First-principles data

When PbI2 (P-3m1) is measured, the cohesive energy is 139.7 kcal/mol. When PbI2 (hexagonal, layered, P-3m1) is measured, the density is 6.2 g/cm³. Within DFT-PBE, lead iodide (PbI₂) (P6̄2c, No. 190) is found to have a crystal density of 6.05 g/cc, an E_hull (compound itself excluded from the hull) of 102 meV/atom and a cohesion energy of 2.43 eV per atom.